Computed values

Au (111) (Fm-3m)/Sb2Te3 (0001) (R-3m) interface; r²SCAN+rVV10 (remark: this method failed a lab check: work of separation); work of separation (WoS) 0.768 J/m²
Bi2O2Se (103) (I4/mmm)/GeTe (110) (Fm-3m) interface; r²SCAN+rVV10; work of separation (WoS) 0.556 J/m²; shortest film–substrate distance 1.92 Å
CrN (100) (Fm-3m)/Te (10-10) (P3_121) interface; r²SCAN+rVV10; work of separation (WoS) 0.70 J/m²; shortest film–substrate distance 2.52 Å; dipole potential step across the interface -0.25 eV
TaON (11-1) (P2_1/c)/KBrO3 (11-20) (R3m) interface; r²SCAN+rVV10; work of separation (WoS) 0.866 J/m²; shortest film–substrate distance 2.14 Å; dipole potential step across the interface 1.57 eV